Calculated properties

CoNiC2O6 (R-3) by DFT-PBE => unit cell volume (hexagonal axes) 281.4 Å³, number of formula units Z 3, volume per atom 9.379 Å³